Computed values

| Compound | Symmetry | Functional | Result |
|---|---|---|---|
| Ti3NbNiCu3 | Pmm2 | GGA-PBEsol | unit cell volume (Z = 1) 110.9 Å³ |
| ordered Si0.375Ge0.625 | Cm | PET-OMat-S (machine-learned potential) | unit cell volume (16 atoms) 358.3 Å³ |
| Pd-Cu-Zn-Al compound PdCuZnAl | F-43m | PET-OMat-S (machine-learned potential) | unit cell volume 221.6 Å³; number of formula units Z 4 |
| gadolinium tungsten molybdenum oxide Gd2W2MoO12 | P2_12_12_1 | HSE | conventional cell volume (Z = 4) 1578 Å³ |
| Cs2PrErSe4 | P2/m | r2SCAN+rVV10 | unit cell volume 264.0 Å³; number of formula units Z 1 |
| Cl3NbSe | P2/c | r2SCAN+rVV10 | unit cell volume 495.4 Å³; number of atoms in the cell 20 |
| YCuInAl4 | P4/mmm | GGA-PBEsol | volume of the conventional unit cell 129.7 Å³; number of formula units Z 1 |
| gallium chromium selenide GaCr5Se8 | C2/m | r²SCAN | unit-cell volume 600.3 Å³; number of atoms in the cell 28 |